Calculated properties

[DD-r2SCANH] NaZrPO₅ in C2/c, (001) plane strained biaxially by +3.6%, remaining dimensions unchanged: computed direct gap E_g,dir = 7.396 eV, median energy of optical transitions = 13.45 eV